First-principles data

[HSE06] YScCTe (P63mc, no. 186): calculated fundamental gap including spin–orbit effects = 0.00 eV
[r²SCAN+SOC] Sc8CoAg2 (C2/m, no. 12): μ_orb of Co (spins ∥ b) = 0.041 μB
[r²SCAN+SOC] CsNbF6 (R-3, no. 148), free holes (remark: The holes are so heavy that they may hop rather than move in bands, which the calculation assumes): Seebeck coefficient α for a doping density of 1e+18/cm³ at 600 K = 931 uV/K, Seebeck coefficient α for a doping density of 1e+19/cm³ at 600 K = 733 uV/K, Seebeck coefficient α for a doping density of 1e+20/cm³ at 600 K = 535 uV/K, Seebeck coefficient α for a doping density of 1e+21/cm³ at 600 K = 336 uV/K
[PBEsol] Ga4In2N2Sb3As (P1, no. 1): ΔHf = -0.07 eV atom⁻¹
[r²SCAN+U] BaMnMoO6 (P312): magnetic polarization J = 0.27 T
[PBEsol] MgPd2Ag6 (C2/m, no. 12), (100) face, slab thickness = 11.5 Å: vacuum work function = 4.27 eV
[r²SCAN+rVV10] K4Ce3PmS8 (R-3m, no. 166): splitting between the top valence band and the next same-spin band = 0.00 eV, separation of the valence-band edges of the two spin channels = 2.04 eV
[HSE06] NpSnF6 (Fm-3m, no. 225): calculated energy band gap = 3.76 eV
[r2SCAN] Ba5GaRh2O11 (Pnma, no. 62): main component Vzz of the EFG tensor at Ga = -5.93 ×10²¹ V/m², gallium electric field gradient (EFG) asymmetry parameter = 0.74, Ga quadrupolar coupling magnitude = 24.5 MHz, highest Ga NQR frequency = 13.3 MHz
[r²SCAN+rVV10] BaC2O4·2H2O (P21/c, no. 14): mh at 18° to [100] = 5.0 m_0, effective mass of holes at 18° to the ab-plane normal = 17 m_0, b-axis hole mass mh,b = 30 m_0
[PET-OMAD-S (machine-learned potential)] Zn4P2SbAs5 (Cm, no. 8): ΔHf = -0.03 eV atom⁻¹
[r2SCAN] Mg2SeTe (P3m1, no. 156): cell parameter a = 4.391 Å, c-axis length = 7.136 Å, density = 3.556 g cm⁻³, mean distance to the closest neighbouring atom = 2.630 Å, shortest Te nearest-neighbour distance = 2.744 Å, distance from tellurium to the furthest atom in its first coordination sphere = 2.802 Å
[r²SCAN shifted to the HSE06 gap] Y5O4(SeO3)2Br3 (C2/m, no. 12): direct absorption onset at α = 1 μm⁻¹ = 5.01 eV, calculated absorption edge offset above Eg = 0.02 eV, direct absorption onset at α = 10 μm⁻¹ = 5.16 eV, optical absorption coefficient for vertical transitions at a wavelength of 589 nm = 0.00 per μm, η_max of an ideal 0.5 μm thick solar cell (direct transitions only) = 0.0 %
[r2SCAN] Sc4Nb2C3Bi3 (C2/c, no. 15): product of resistivity and electron mean free path along the least favourable axis = 59.1 ×10⁻¹⁶ Ω m²
[r2SCAN] CuTaO3F (P-1, no. 2), 300 K: a-axis κph within one 100 nm crystallite = 6.6 W/(m·K), lattice thermal conductivity along the b axis within a single 100 nm grain = 3.9 W/(m·K), single-grain lattice thermal conductivity κl (c axis, 100 nm grain) = 5.5 W/(m·K)
[r2SCAN] TaMn4Al (F-43m): bare Drude plasma energy = 2.61 eV, first (lowest) plasmon energy = 19.68 eV, quasi-static Q_LSPR (−ε1/ε2) at 633 nm = 0.10, percentage of solar radiation absorbed by an opaque slab = 38 %, light transmittance τv of a 10 nm layer = 16 %, average interband ε₂ between 800 and 2500 nm = 50
[r2SCAN] Ba3Ru2O7 (I4/mmm, no. 139): average atomic basin volume of barium from Bader analysis = 22.0 Å³, average atomic basin volume of ruthenium from Bader analysis = 10.5 Å³, average atomic basin volume of oxygen from Bader analysis = 12.2 Å³
[r2SCAN] Y3Zn9Ga2 (Immm, no. 71): perceptual lightness L* = 81, CIE 1976 a* coordinate = 0.00, CIE b* = 3, colour coordinate C* (CIELAB) = 3
[r²SCAN+SOC] Nd2O2Se (P-3m1, no. 164), mobile electrons: peak τ-scaled power factor σS²/τ at 300 K = 6.5 ×10¹⁰ W/(m K² s), peak τ-scaled power factor σS²/τ at 600 K = 17 ×10¹⁰ W/(m K² s), peak τ-scaled power factor σS²/τ at 900 K = 30 ×10¹⁰ W/(m K² s)
[LDA (VWN)] TaVN2 (Pmma, no. 51): mean density of states in a window of roughly ±0.2 eV centred on EF = 0.370 states/eV per atom
[r2SCAN] TaNbSe8 (P422, no. 89): mean density of states in a window of roughly ±0.2 eV centred on EF = 0.244 states/eV per atom
[r2SCAN] CeHf3N4 (R-3m, no. 166): light transmittance τv of a 10 nm layer = 46 %, width of the hyperbolic frequency range = 0.00 eV, average interband ε₂ between 800 and 2500 nm = 32
[r2SCAN] FeSi-type CrSi, Sb as a dilute alloying solute (remark: it replaces Si): solution energy at the solubility limit = 1.61 eV, ΔV = 10.6 Å³ per solute atom
[PBEsol] Sc2GaAlN4 (P3m1, no. 156): effective mass of electrons = 0.29 m_0
[r2SCAN] BeSiO3 (Ibam, no. 72): main component Vzz of the EFG tensor at Si = 1.84 ×10²¹ V/m², silicon electric field gradient (EFG) asymmetry parameter = 0.04
[r2SCAN] TlPaOS2 (P4/mmm, no. 123): energy above hull (E_hull) = 0.0 meV atom⁻¹, cohesive energy Ec = 5.45 eV atom⁻¹, density = 7.12 g cm⁻³, E_form (SOC) = -1.988 eV atom⁻¹
[r2SCAN] PaCuSi (P63/mmc, no. 194): product of resistivity and electron mean free path along the least favourable axis = 66.3 ×10⁻¹⁶ Ω m²
[HSE06] Na3Mg2TcO6 (C2/m, no. 12): calculated energy band gap = 1.58 eV
[HSE06] Rb4Mg3F10 (I4/mmm, no. 139): calculated direct band gap = 9.02 eV, calculated fundamental gap including spin–orbit effects = 8.89 eV
[HSE06] Ca3Mn2Cu2P4 (P-3m1, no. 164): calculated energy band gap = 0.46 eV
[r²SCAN+SOC] Cu3TaSe2S2 (Cmm2, no. 35), free holes: peak relaxation-time-normalized power factor at 300 K with S at least 100 μV K⁻¹ in absolute value = 14 ×10¹⁰ W/(m K² s)
[HSE06+SOC] RuBi4I2 (I4/m): Seebeck coefficient α at 600 K without doping = -479 uV/K, Seebeck coefficient α at 900 K without doping = -375 uV/K